We ran r2SCAN+rVV10 on cubic Ir(100)/tetragonal Sr<sub>2</sub>TiO<sub>4</sub>(001) (remark: this method failed a lab check: work of separation) and found that its interface separation energy is 1.44 J/m².
We ran DD-RSH-CAM on Li replacing Ca in β-C2S [#14] (4e Wyckoff site, (x, y, z) = (0.3, 0.66, 0.57)) (remark: further charges may be stable) and found that its trap level E<sub>t</sub> − E<sub>v</sub> (0/−1) is 2.05 eV and its trap depth E<sub>c</sub> − E<sub>t</sub> (0/−1) is 6.51 eV.